First-principles data

formula	symmetry	theory	a* minus b* in the CIE L*a*b* colour space
Mg$_{3}$Pd$_{4}$Bi	Im$\bar{3}$m, No. 229	r2SCAN	-7.7